Simulation summary

With r2SCAN+rVV10, we obtain for the hexagonal InGaO3(0001)/trigonal GeO2(10-10) interface a smallest cross-interface atomic separation of 1.76 Å.
Calculations on the tetragonal NbP(001)/cubic LaS(100) interface with r2SCAN+rVV10 yield a smallest cross-interface atomic separation of 2.49 Å and a ΔΦ (NbP relative to LaS) of 2.35 eV.
With r2SCAN+rVV10, we obtain for the orthorhombic ZrSi2(010)/cubic SiGe(110) interface a smallest cross-interface atomic separation of 2.53 Å.
With r2SCAN+rVV10, we obtain for I4/mmm TiAl3(001) on Cmcm Gd3NbO7(010) a smallest cross-interface atomic separation of 1.79 Å and a potential step due to the interface dipole of 0.468 eV.
Calculations on the cubic Nb3Au(100)/tetragonal NbAs(001) interface with r2SCAN+rVV10 yield a smallest cross-interface atomic separation of 2.57 Å.
Calculations on P6/mmm YSi2(10-10) on Fddd Sc2Te3(001) with r2SCAN+rVV10 yield a smallest cross-interface atomic separation of 2.79 Å and a potential step due to the interface dipole of -0.224 eV.
Calculations on the tetragonal CoSn2(110)/tetragonal InGaSb2(001) [zincblende (100)] interface with r2SCAN+rVV10 yield a smallest cross-interface atomic separation of 2.44 Å and a potential step due to the interface dipole of 0.11 eV.
Calculations on Pnma PtSi(100) on P63cm YInO3(11-20) with r2SCAN+rVV10 yield a smallest cross-interface atomic separation of 1.66 Å and a potential step due to the interface dipole of 1.68 eV.